Simulation summary

- Mg2MnNb2O8 (C2/c), at 600 K: r2SCAN+U lattice thermal conductivity 2.8 W/(m K), isotopically pure lattice thermal conductivity 2.8 W/(m K), lattice thermal conductivity in 100 nm grains 2.5 W/(m K), lattice thermal diffusivity 0.83 mm²/s, isochoric heat capacity 3.35 MJ/(m³ K), heat capacity weighted anharmonic linewidth percent of frequency 4.2
- Rb4Ac3BiS8 (R-3m): r2SCAN+rVV10 shifted to the HSE06 gap refractive index at 589 nm (across c) 2.41, refractive index at 589 nm (along c) 2.25
- monoclinic Ta₂CrO₅N (P2₁): r2SCAN+U nearest neighbours (Ta–N) 1.90 Å, nearest neighbours (Ta–O) 1.90 Å, nearest neighbours (Cr–N) 1.99 Å
- monoclinic OsTlHCl₆ (Cm): r2SCAN+rVV10 electron density of states mass 9.8 m_e, effective density of conduction states at 300 K 7.7e+20 per cm³, distance to the next conduction band of its spin 0.11 eV, hole mass 4.5 m_e, hole density of states mass 4.7 m_e, effective density of valence states at 300 K 2.5e+20 per cm³
- Sb₁₇Ge₁₆Se₆₇ glass: a learned potential density 4.525 g/cm³, number density 31.971 atoms/nm³
- monoclinic Au₂Ba₂Ge (C2/m): r2SCAN unscreened plasma energy of free electrons 2.09 eV, least unscreened plasma energy over polarisations 1.04 eV, lowest plasmon 2.83 eV, width of clear window above plasmon 0.00 eV, plasmonic quality −ε1/ε2 at 633 nm 0.25, sunlight absorbed by an opaque piece 50 %
- orthorhombic KRb₂OCl (Cmcm), neutral V_Rb defect, 30-atom simulation cell, with respect to the elemental phases: PBEsol formation energy 1.98 eV
- trigonal LaLi₃As₂ (P3̄m1): r2SCAN strongest infrared line 197 cm-1, strongest infrared line's intensity 1189 km/mol, total infrared intensity 2779 km/mol, highest polar longitudinal frequency 412 cm-1
- tetragonal Pd₄Sc₃Ca (P4/mmm): r2SCAN unscreened plasma energy of free electrons 5.35 eV, least unscreened plasma energy over polarisations 4.51 eV, lowest plasmon 10.50 eV, plasmonic quality −ε1/ε2 at 633 nm 0.93, sunlight absorbed by an opaque piece 36 %, daylight through a 10 nm film 53 %
- hexagonal Co₇Gd₂B₃ (P6/mmm), (101̄0) surface plane: r2SCAN surface energy 2.33 J/m2
- hexagonal CaAs₂O₆ (P6₃/mcm), temperature: 300: HSE06 lattice thermal conductivity along c at 300 K by the Boltzmann equation in HSE06 8.05 W/(m K)
- Ge₂₄Te₄₀Se₃₆ glass: r2SCAN+rVV10 (remark: a learned potential made the glass) harmonic heat capacity (500 K) 0.253 J/(g K), harmonic heat capacity (600 K) 0.254 J/(g K)
- body-centered cubic Na (110)/tetragonal NbPd₃ (101) interface, coincidence cell 4: r2SCAN+rVV10 work of separation 1.82 J/m², shortest distance across 2.78 Å, contact potential -1.68 eV
- Yb2Cr2C3 (C2/m): r2SCAN resistivity times mean free path along worst axis 82.7 ×10⁻¹⁶ Ω m²
- orthorhombic Ga₃V₁₂Sb (Pmmm): r2SCAN electrons per atom (filled shells, V 3d) 4.0, band centre from the Fermi level (filled shells, V 3d) -1.53 eV, electrons per atom (filled shells, Ga 4s) 1.2, band centre from the Fermi level (filled shells, Ga 4s) -7.31 eV, electrons per atom (filled shells, Ga 4p) 2.8, band centre from the Fermi level (filled shells, Ga 4p) -2.84 eV
- MoCoPt2 (P4/mmm): PBEsol formation energy -0.10 eV/atom